Calculated properties

We ran r2SCAN on WMo (Cmmm) and found that its avg. Bader charge (W) is -0.11 e and its avg. Bader charge (Mo) is 0.11 e.

When Sr2Pd3Bi4 (Fmmm, no. 69) is calculated with r2SCAN+rVV10, the avg. Bader charge (Sr) is 1.40 e, the avg. Bader charge (Pd) is -0.58 e and the avg. Bader charge (Bi) is -0.27 e.